First-principles data

Calculations on NbPtPb (P-62m, #189) with optPBE-vdW yield a density of states within about 0.2 eV of the Fermi energy of 1.063 states/eV per atom.
With GGA-PBEsol, we obtain for ZnSb<sub>2</sub> (Immm, #71) a density of states within about 0.2 eV of the Fermi energy of 0.524 states/eV per atom.
Calculations on Ge2Hg2STe3 (P4/mmm) with SCAN yield a density of states within about 0.2 eV of the Fermi energy of 0.269 states/eV per atom.
Calculations on MnIrCoPb (F-43m, #216) (lattice parameters set to MnIrCoGe values) with MS0 yield a density of states within about 0.2 eV of the Fermi energy of 0.246 states/eV per atom, a Fermi-surface average of v<sub>F</sub> of 6.712 10⁵ m/s, a spin polarization P close to the Fermi level of 84.26 % and a largest atomic spin magnetic moment of 3.387 μ_B.